Simulation summary

r²SCAN run on F6ReZn (R-3, No. 148) finished: DOS effective mass md* of the conduction band = 9.1 m0, conduction-band effective DOS at 300 K = 6.8e+20 cm⁻³, energy of the next same-spin conduction band above the lowest conduction band = 0.03 eV, hole effective mass = 32 m0, valence band DOS mass = 20 m0, VB effective density of states at 300 K = 2.2e+21 cm⁻³